DFT results

## alpha-SnWO$_{4}$, temperature: 300
Boltzmann equation in r²SCAN+U results
average lattice thermal conductivity at 300 K from the Boltzmann transport equation with r2SCAN+U: 1.91 W/m-K
lattice thermal conductivity along the least conductive direction at 300 K (BTE, r2SCAN+U): 1.72 W/m-K
ratio of κ$_{ph}$ along the most conductive direction to that along the least conductive (300 K, Boltzmann equation, r²SCAN+U): 1.23
r2SCAN+U BTE mode-averaged phonon linewidth normalized by frequency at 300 K: 6.46 %
coherence fraction κ$_{C}$/κ$_{L}$ at 300 K (r2SCAN+U, BTE): 30.07 %